{"compound": "C₄H₁₆ClI₅N₈S₄", "space_group": "P2₁/c", "method": "r²SCAN+rVV10", "electrons per atom (filled shells, S 3p)": 3.8, "band centre from the valence band top (filled shells, S 3p) [eV]": -4.13, "electrons per atom (filled shells, I 5p)": 5.4, "band centre from the valence band top (filled shells, I 5p) [eV]": -0.94, "electrons per atom (filled shells, Cl 3p)": 5.6, "band centre from the valence band top (filled shells, Cl 3p) [eV]": -1.82}
{"compound": "Fe3Pt2", "space_group": "P4/mmm", "method": "r²SCAN", "electrons per atom (filled shells, Fe 3d)": 6.6, "band centre from the Fermi level (filled shells, Fe 3d) [eV]": -3.15, "electrons per atom (filled shells, Pt 5d)": 9.0, "band centre from the Fermi level (filled shells, Pt 5d) [eV]": -3.84}
{"compound": "rubidium gadolinium yttrium selenide Rb₂GdYSe₄", "space_group": "P3̄m1", "method": "r²SCAN+rVV10", "electrons per atom (filled shells, Se 4p)": 4.9, "band centre from the valence band top (filled shells, Se 4p) [eV]": -1.43}
{"compound": "Ag₂Fe₂O₅Se₂Sr₃", "space_group": "I4/mmm", "method": "r²SCAN", "electrons per atom (filled shells, Se 4p)": 5.1, "band centre from the valence band top (filled shells, Se 4p) [eV]": -2.31}
{"compound": "Zr₂Co₂Ir intermetallic", "space_group": "Immm", "method": "r²SCAN", "electrons per atom (filled shells, Zr 4d)": 3.1, "band centre from the Fermi level (filled shells, Zr 4d) [eV]": -2.59, "electrons per atom (filled shells, Co 3d)": 7.9, "band centre from the Fermi level (filled shells, Co 3d) [eV]": -2.01, "electrons per atom (filled shells, Ir 5d)": 8.0, "band centre from the Fermi level (filled shells, Ir 5d) [eV]": -3.27}
{"compound": "AuLa₄SeTe₂", "space_group": "P2/m", "method": "r²SCAN+rVV10", "electrons per atom (filled shells, Te 5s)": 1.6, "band centre from the Fermi level (filled shells, Te 5s) [eV]": -11.91, "electrons per atom (filled shells, Te 5p)": 4.4, "band centre from the Fermi level (filled shells, Te 5p) [eV]": -3.59, "electrons per atom (filled shells, Se 4p)": 4.5, "band centre from the Fermi level (filled shells, Se 4p) [eV]": -4.16}
{"compound": "B₂O₆RaSn", "space_group": "R3̄", "method": "r²SCAN", "electrons per atom (filled shells, O 2p)": 5.0, "band centre from the valence band top (filled shells, O 2p) [eV]": -2.45}
{"compound": "Y4AuGe8", "space_group": "Pmm2", "method": "r²SCAN", "electrons per atom (filled shells, Y 4d)": 2.1, "band centre from the Fermi level (filled shells, Y 4d) [eV]": -2.61, "electrons per atom (filled shells, Au 5d)": 9.5, "band centre from the Fermi level (filled shells, Au 5d) [eV]": -5.78, "electrons per atom (filled shells, Ge 4s)": 1.4, "band centre from the Fermi level (filled shells, Ge 4s) [eV]": -8.44}
{"compound": "BBa₃Br₃O₃", "space_group": "P1̄", "method": "r²SCAN+rVV10", "electrons per atom (filled shells, Br 4p)": 5.8, "band centre from the valence band top (filled shells, Br 4p) [eV]": -1.53}
{"compound": "gadolinium tin germanide GdSnGe", "space_group": "Cmcm", "method": "r²SCAN", "electrons per atom (filled shells, Sn 5p)": 2.6, "band centre from the Fermi level (filled shells, Sn 5p) [eV]": -2.58, "electrons per atom (filled shells, Ge 4s)": 1.4, "band centre from the Fermi level (filled shells, Ge 4s) [eV]": -8.27, "electrons per atom (filled shells, Ge 4p)": 2.7, "band centre from the Fermi level (filled shells, Ge 4p) [eV]": -2.50}
{"compound": "potassium thallium plutonium fluoride KTl₂PuF₆", "space_group": "P1̄", "method": "r²SCAN+U", "electrons per atom (filled shells, K 3p)": 6.0, "band centre from the valence band top (filled shells, K 3p) [eV]": -13.44, "electrons per atom (filled shells, Tl 6s)": 1.8, "band centre from the valence band top (filled shells, Tl 6s) [eV]": -5.14, "electrons per atom (filled shells, Tl 6p)": 0.4, "band centre from the valence band top (filled shells, Tl 6p) [eV]": -5.51}
{"compound": "TiNb₆V intermetallic", "space_group": "Cmmm", "method": "r²SCAN", "electrons per atom (filled shells, Ti 3d)": 2.8, "band centre from the Fermi level (filled shells, Ti 3d) [eV]": -1.33, "electrons per atom (filled shells, Nb 4d)": 4.3, "band centre from the Fermi level (filled shells, Nb 4d) [eV]": -1.73, "electrons per atom (filled shells, V 3d)": 3.8, "band centre from the Fermi level (filled shells, V 3d) [eV]": -1.47}
{"compound": "Nb₃WRe intermetallic", "space_group": "Cmcm", "method": "r²SCAN", "electrons per atom (filled shells, Nb 4d)": 4.2, "band centre from the Fermi level (filled shells, Nb 4d) [eV]": -2.23, "electrons per atom (filled shells, W 5d)": 5.0, "band centre from the Fermi level (filled shells, W 5d) [eV]": -2.08, "electrons per atom (filled shells, Re 5d)": 5.9, "band centre from the Fermi level (filled shells, Re 5d) [eV]": -2.50}
{"compound": "NbMn₂Pt₉ intermetallic", "space_group": "P4/mmm", "method": "r²SCAN", "electrons per atom (filled shells, Nb 4d)": 4.1, "band centre from the Fermi level (filled shells, Nb 4d) [eV]": -3.90, "electrons per atom (filled shells, Mn 3d)": 5.5, "band centre from the Fermi level (filled shells, Mn 3d) [eV]": -2.88, "electrons per atom (filled shells, Pt 5d)": 9.0, "band centre from the Fermi level (filled shells, Pt 5d) [eV]": -3.59}
{"compound": "Sr₂CuZn₆Al intermetallic", "space_group": "R3̄m", "method": "r²SCAN", "electrons per atom (filled shells, Cu 3d)": 9.8, "band centre from the Fermi level (filled shells, Cu 3d) [eV]": -3.54, "electrons per atom (filled shells, Zn 3d)": 10, "band centre from the Fermi level (filled shells, Zn 3d) [eV]": -7.54, "electrons per atom (filled shells, Al 3p)": 3.6, "band centre from the Fermi level (filled shells, Al 3p) [eV]": -2.63}
{"compound": "barium vanadium oxide BaV₃O₈", "space_group": "P1̄", "method": "r²SCAN+U", "electrons per atom (filled shells, Ba 5p)": 5.9, "band centre from the valence band top (filled shells, Ba 5p) [eV]": -11.55, "electrons per atom (filled shells, V 3d)": 2.9, "band centre from the valence band top (filled shells, V 3d) [eV]": -4.06, "electrons per atom (filled shells, O 2p)": 4.8, "band centre from the valence band top (filled shells, O 2p) [eV]": -3.22}